{"formula": "InAlAsP", "sg": "#25", "xc": "PET-OMat-S (machine-learned potential)", "unit-cell volume [Å³]": 99.30, "number of formula units Z": 1}
{"formula": "H4AlNF4", "sg": "#140", "xc": "DFT-LDA", "unit cell volume [Å³]": 307.5, "number of formula units Z": 4, "volume per atom [Å³]": 7.688}
{"formula": "RuAg6Pd2", "sg": "#71", "xc": "PET-OMat-S (machine-learned potential)", "cell volume (Z = 2) [Å³]": 302.7}
{"formula": "KCaTmBr6", "sg": "#163", "xc": "r²SCAN+rVV10", "volume of the conventional unit cell (18 atoms) [Å³]": 626.8}
{"formula": "rock-salt stannous telluride", "xc": "DFT-LDA", "cell volume [Å³]": 246.7, "number of formula units Z": 4}
{"formula": "La3In", "sg": "P63/mmc", "xc": "DFT (PBEsol)", "unit cell volume [Å³]": 246.5, "number of atoms in the cell": 8}
{"formula": "In6WO12", "sg": "#148", "xc": "MACE-MPA-0 (machine-learned potential)", "cell volume V (hexagonal axes, Z = 3) [Å³]": 733.9, "volume per atom [Å³]": 12.88}
{"formula": "LiGaSSe", "sg": "#156", "xc": "PBE+D3(BJ)", "conventional cell volume [Å³]": 167.7, "number of formula units Z": 2, "volume per atom [Å³]": 20.96}
{"formula": "SiGe", "sg": "#8", "xc": "DFT-LDA", "conventional cell volume [Å³]": 247.3, "number of atoms in the cell": 12}
{"formula": "Ta2Se8ICl", "sg": "#1", "xc": "r²SCAN+D3(BJ)", "cell volume [Å³]": 307.8, "number of formula units Z": 1}
{"formula": "Cd4OS3", "sg": "#31", "xc": "r2SCAN meta-GGA", "unit cell volume (Z = 2) [Å³]": 363.7}
{"formula": "Pb2SSe", "sg": "#123", "xc": "DFT (PBE)", "unit-cell volume [Å³]": 114.5, "number of atoms in the cell": 4}
{"formula": "TiSiO4", "sg": "Pnc2", "xc": "DFT (PBE)", "cell volume [Å³]": 109.5, "number of formula units Z": 2}
{"formula": "NaRbTeSe", "sg": "#156", "xc": "PET-OMAD-S (machine-learned potential)", "unit cell volume [Å³]": 143.6, "number of formula units Z": 1}
{"formula": "CsKEu2Bi2", "sg": "#99", "xc": "r²SCAN+rVV10", "cell volume V (6 atoms) [Å³]": 271.0}
{"formula": "LiAsO3", "sg": "R3m", "xc": "SevenNet-l3i5+D3(BJ) (machine-learned potential)", "remark": "doubtful: it relaxed to a cell whose proportions differ from the given one's by over 8%", "unit cell volume (hexagonal axes, 15 atoms) [Å³]": 147.1}
{"formula": "Ni2CoCuIn2", "sg": "#156", "xc": "MACE-MPA-0 (machine-learned potential)", "cell volume V [Å³]": 85.03, "number of atoms in the cell": 6}
{"formula": "V13Ni3", "sg": "#123", "xc": "DFT (PBEsol)", "volume of the unit cell (16 atoms) [Å³]": 198.2}
{"formula": "zinc-blende ZnS", "sg": "F-43m", "xc": "BLYP", "volume of the conventional unit cell (Z = 4) [Å³]": 170.2}
{"formula": "SrAlGeH", "sg": "#156", "xc": "HSE06 hybrid DFT", "volume of the unit cell (4 atoms) [Å³]": 77.48}
{"formula": "GdAgTi2O6", "sg": "Pmc21", "xc": "PBE+U", "cell volume V (Z = 2) [Å³]": 235.0}
{"formula": "titanium(IV) selenide (TiSe2)", "sg": "#186", "xc": "r²SCAN+D3(BJ)", "unit cell volume [Å³]": 133.1, "number of atoms in the cell": 6}
{"formula": "Cu2MnO4", "sg": "#227", "xc": "r2SCAN meta-GGA", "unit cell volume [Å³]": 563.4, "number of atoms in the cell": 56}
{"formula": "WS3", "sg": "P4/nmm", "xc": "DFT (PBE)", "remark": "doubtful", "unit cell volume [Å³]": 259.7, "number of formula units Z": 2}
{"formula": "Sc3MgNi2Ag", "sg": "#129", "xc": "r2SCAN meta-GGA", "cell volume V (14 atoms) [Å³]": 249.1, "volume per atom [Å³]": 17.79}
{"formula": "NiCoB2", "sg": "#119", "xc": "PET-OMat-S (machine-learned potential)", "unit-cell volume [Å³]": 126.8, "number of formula units Z": 4}
{"formula": "Li3YAs2", "sg": "#164", "xc": "r2SCAN meta-GGA", "unit cell volume [Å³]": 104.2, "number of formula units Z": 1}
{"formula": "SnSTe", "sg": "#216", "xc": "PET-OMAD-S (machine-learned potential)", "unit-cell volume [Å³]": 1320, "number of formula units Z": 16, "volume per atom [Å³]": 27.51}
{"formula": "V3Fe2", "sg": "#12", "xc": "DFT (PBEsol)", "cell volume (Z = 2) [Å³]": 115.8}
{"formula": "Ag2Al", "sg": "#65", "xc": "HSE06 hybrid DFT", "unit cell volume [Å³]": 200.9, "number of formula units Z": 4}
{"formula": "La3AlC", "sg": "Pm-3m", "xc": "DFT (PBEsol)", "cell volume V [Å³]": 135.4, "number of atoms in the cell": 5, "volume per atom [Å³]": 27.07}
{"formula": "aluminium antimonide (AlSb)", "sg": "#194", "xc": "DFT (PBEsol)", "volume of the unit cell (Z = 2) [Å³]": 92.48}